Compound	Space group	Method	Result
Gd2Cr15Fe2	R-3m	PBE+U	unit cell volume (hexagonal axes, Z = 3) 778.1 Å³
Sc4Te5S	P-1	DFT (r2SCAN)	conventional cell volume (10 atoms) 283.7 Å³
wurtzite InP	-	DFT-PBEsol	unit cell volume (Z = 2) 101.1 Å³
Y2CrTcSi2C	Cm, monoclinic	DFT (r2SCAN)	cell volume V 233.9 Å³; number of atoms in the cell 14
V2Re	P-3m1, trigonal	DFT (r2SCAN)	cell volume (3 atoms) 40.80 Å³
LaCrF6	Fm-3m, cubic	MACE-MPA-0 (machine-learned potential)	unit cell volume (Z = 4) 631.4 Å³; volume per atom 19.73 Å³
MgSc2O4	Fd-3m, cubic	BLYP	volume of the unit cell (56 atoms) 706.9 Å³
IrO2	P-3m1, trigonal	DFT (r2SCAN)	unit cell volume (3 atoms) 36.33 Å³; volume per atom 12.11 Å³
Mo3Al5	P4/mmm	EAM (force field)	cell volume 138.0 Å³; number of atoms in the cell 8; volume per atom 17.25 Å³
MoVSe4	Pm	r2SCAN+D3(BJ)	cell volume 119.7 Å³; number of formula units Z 1
ZnBi2ZrO6	R3, rhombohedral	SevenNet-0 (machine-learned potential)	cell volume (hexagonal axes, 30 atoms) 427.3 Å³; volume per atom 14.24 Å³
Ba8Ta7O24	P3m1, trigonal	DFT (r2SCAN)	unit cell volume 563.2 Å³; number of formula units Z 1